First-principles data

compound	space group	functional	remark	total magnetic moment [μB/formula unit]
FeGa2MgRh4	P4/mmm	r²SCAN	-	4.47
AuNbSn2	Pmma	r²SCAN	-	0.00
Ba2MoWO6	Fm-3m	PBEsol	-	0.53
GdCl3	P63/m	LDA	-	7.0
Au2CoMn2NNi3	Fmm2	PBEsol	another spin order may be lower	8.31
GdIr4U	F-43m	r²SCAN	-	9.39
Fe8CH	Immm	r²SCAN	-	20.39
Pr2ZnBi4	P-4m2	r²SCAN+rVV10	4f moments left out	0.00
BiZnZr6	Pm-3	r²SCAN	-	1.2
O21Sr7Ta4V2	P1	r²SCAN	-	0.00
FeMn2O3	C2/c	r²SCAN+U	-	0.00
SrSc4O6	Cmcm	r²SCANh	-	0.00
Rb2SbCl2F3	Cmc21	r²SCAN	-	0.00
Ba3In2As4	C2/c	r²SCAN+rVV10	-	0.00
Hf8O32TcZr7	P1	r²SCAN	the magnetic order is undecided	3.00
Mg2MnFe3	R-3m	r²SCAN	-	0.00
BaI4	Cm	r²SCAN+rVV10	-	0.00
Y2BeMoO7	Cm	r²SCAN	-	0.00
monoclinic AsGe	-	r²SCAN+rVV10	-	0.00
Mo2NiRu3	P-6m2	HSE06	another spin order may be lower	0.88
HfSn2	P6222	HSE06	-	0.00
CsGe6Nb24Te24	P2/m	r²SCAN+rVV10	-	0.00
HfTe4	P21/m	vdW-DF3-opt2	-	0.00
IrNi2	I4/mcm	revPBE	another spin order may be lower	0.97